First-principles data

LiPd2H4 [Fd-3m]; DFT-r2SCAN; mean atomic volume 9.3 A^3/atom
Y<sub>3</sub>Mg<sub>3</sub>RhZn<sub>2</sub> [#189]; DFT-r2SCAN; 4d orbital population per Y atom (occupied states) 2.4; mean energy of the filled yttrium 4d states measured from the Fermi level -1.52 eV; 4d orbital population per Rh atom (occupied states) 8.8; mean energy of the filled rhodium 4d states measured from the Fermi level -2.16 eV; 3d orbital population per Zn atom (occupied states) 9.9; mean energy of the filled zinc 3d states measured from the Fermi level -7.19 eV